Calculated properties

At the r²SCAN+rVV10 level, C24H22CoN8O4S2 (space group P-1, no. 2) shows a magnetic moment of 0.0 μB/atom. At the PBEsol level, RbNaCd2P2 (space group P4mm, no. 99) shows a minimum optical phonon frequency ω_min at the Γ point (imaginary modes negative) of 70.46 cm⁻¹. At the r²SCAN level, Ca4Mg49Al6 (space group P321, no. 150) shows a density of 1.87 g/cm3, an energy relative to competing phases of 25 meV per atom, a cohesive energy of the solid of 1.97 eV atom⁻¹ and a density of states at the Fermi energy of 0.37 per eV per atom. According to r²SCAN, Cu5Ge2Se7 (space group C2, no. 5) has an electric field gradient Vzz at Ge of 5.28 ×10²¹ V/m², an EFG asymmetry parameter η at the Ge site of 0.08, a magnitude of e²qQ/h at the Ge site of 25.0 MHz and a highest pure quadrupole resonance frequency of germanium of 4.17 MHz. According to r²SCAN, Zr6Ni20P13 (space group P-6, no. 174) has an ε2^inter(3 eV) of 13 and an ε2^inter(5 eV) of 8.3. According to r²SCAN+rVV10 with HSE06 band edges, a substitutional Fe impurity at the Cd site in Cd2SeS (space group P-4m2, no. 115) has an E(0/1+) - E_VBM of 0.94 eV and an E_CBM - E(0/1+) of 0.82 eV. According to r²SCAN, Ta4NbW (space group C2/m) (-1.6% biaxial strain in the (010) plane) has a minimum optical phonon frequency ω_min at the Γ point (imaginary modes negative) of 110.3 cm⁻¹. According to r²SCAN, CaZnSi2 (space group Cmcm, no. 63) has an E_form of -0.3 eV atom⁻¹. At the r²SCAN+U level, Na2NiO2 (space group Cmc21) (at 300 K) shows a phonon frequency at 50% of cumulative κ_lat (grain size 100 nm) of 125 cm⁻¹ and a phonon frequency at 90% of cumulative κ_lat (grain size 100 nm) of 284 cm⁻¹. According to r²SCAN, TiRuRhZn (space group P4mm, no. 99) has a ρλ product along the least favorable axis of 12.3 ×10⁻¹⁶ Ω m². According to r²SCAN, Nb5Rh4Pd (space group P4/mmm, no. 123) has an ε2^inter(0.5 eV) of 72, an ε2^inter(0.75 eV) of 39, an ε2^inter(1 eV) of 30, an ε2^inter(1.25 eV) of 27, an ε2^inter(1.5 eV) of 29 and an ε2^inter(2 eV) of 32. According to LAK, L12 Pt3Ag (space group Pm-3m) (-1% uniaxial strain along [110]) (remark: doubtful) has a D(E) averaged from about 0.2 eV below to about 0.2 eV above EF of 0.941 states/eV per atom. At the r²SCAN level, Sc5Pt6Sn (space group Immm) shows a shear modulus μ of 34.5 GPa, a Young's modulus E of 95.9 GPa, a Poisson coefficient of 0.39, a density of 11.8 g/cm3, a bulk modulus −V(∂P/∂V) of 146 GPa and an AU of 0.65. At the r²SCAN+rVV10 level, RbKPt(201) (space group Pnma, no. 62) shows a γ_surf of 0.4 J/m^2. At the r²SCAN+rVV10 level, La4SbTe7 (space group P-4m2) shows a ⟨q_Bader⟩(La) of 1.69 e, a ⟨q_Bader⟩(Sb) of -0.45 e and a ⟨q_Bader⟩(Te) of -0.90 e. At the r²SCAN with spin–orbit coupling level, electrons in the conduction band of Cu3AsO4 (space group I-42m, no. 121) (remark: The undoped crystal's own electrons and holes change the coefficient by 10 μV/K or more up to 10²⁰ per cm³ at 300 K, up to 10²¹ at 600 K and up to 10²¹ at 900 K, and the second set's often at heavier doping and lower temperature too. Those values hang on the overlap, and on giving electrons and holes the same relaxation time. r2SCAN can close a real gap. HSE06 gives these bands a gap of 0.39 eV) shows a thermoelectric power at 900 K and a carrier density of 1e+18 cm⁻³ of -66 uV/K, a thermoelectric power at 900 K and a carrier density of 1e+19 cm⁻³ of -66 uV/K, a thermoelectric power at 900 K and a carrier density of 1e+20 cm⁻³ of -66 uV/K and a thermoelectric power at 900 K and a carrier density of 1e+21 cm⁻³ of -63 uV/K. According to r²SCAN, Zr7Pd3 (space group P63mc, no. 186) has an ε2^inter(3 eV) of 13 and an ε2^inter(5 eV) of 10. At the r²SCAN level, TaNiPt2 (space group I4/mmm, no. 139) shows a bulk modulus of 276 GPa. According to r²SCAN, Sc2PtAuGa4 (space group Amm2) has a bulk modulus of 123 GPa. According to PBEsol, Pt3Ge2 (space group C2/m) has an E_form of -0.4 eV atom⁻¹. At the r²SCAN+rVV10 shifted to the HSE06 gap level, CuPCl (space group R-3m, no. 166) shows a computed onset–gap separation (E_onset − E_gap) of 0.67 eV, a direct absorption onset at α = 10 μm⁻¹ of 1.59 eV, an α at 589 nm (direct transitions only) of 13 per μm and an ideal PCE at 0.5 μm absorber thickness (direct transitions only) of 13.6 %. According to PBEsol, Ca3SrTa2O9 (space group P-3m1, no. 164) has an E_form of -3.0 eV atom⁻¹. At the GFN1-xTB (tight binding) level, Ti3SSe5 (space group P3m1, no. 156) (remark: doubtful: it relaxed to a cell whose proportions differ from the given one's by over 8%) shows a volume of 19 Å³/atom. At the HSE06 level, CaBiSeS (space group R3m, no. 160) (remark: doubtful: it includes the strain energy of another functional's geometry) shows an E_form of -1.0 eV atom⁻¹. According to HSE06, RbKFe2I8 (space group C2/m) has a maximum absolute local magnetic moment on Fe (atomic-sphere integration) of 3.88 μB and a maximum absolute local magnetic moment on I (atomic-sphere integration) of 0.13 μB. At the r²SCAN+rVV10 level, CdAlAsSe (space group R3m, no. 160) (at 600 kelvin) shows a cubic anharmonicity of the forces at classical thermal amplitudes as a percentage of the harmonic term of 27, a 100 × τ_4ph⁻¹/τ_total⁻¹ for heat-carrying modes of 29 and a percentage of κ_lat carried by phonon coherences of 2. At the r²SCAN+rVV10 level, hcp argon (space group P63/mmc, no. 194) shows a volume of 35 Å³/atom. At the r²SCAN level, SrPtSn (space group C2/m, no. 12) shows a ⟨q_Bader⟩(Sr) of 1.41 e, a ⟨q_Bader⟩(Pt) of -1.31 e and a ⟨q_Bader⟩(Sn) of -0.10 e. According to r²SCAN+rVV10, a Mo0.25W0.75Se2/WSi2N4 heterobilayer has an interlayer adhesion energy of 19.3 meV/Å^2, a van der Waals gap of 3.41 Å and a dipole-induced potential step at the interface of 0.134 eV. According to vdW-DF, tristrontium tungstate (space group C2/m, no. 12) has a CBM effective mass of 1.03 m_e. At the r²SCAN+rVV10 shifted to the HSE06 gap level, C15H13Cl4N3Zn (space group Imm2) shows an a-axis refractive index at 589 nm of 1.57, a refractive index n along [010] at λ = 589 nm of 2.02 and a refractive index along the c axis at 589 nm of 1.95. According to r²SCAN, lithium ruthenate (space group C2/c, no. 15) has an E_form of -1.7 eV atom⁻¹.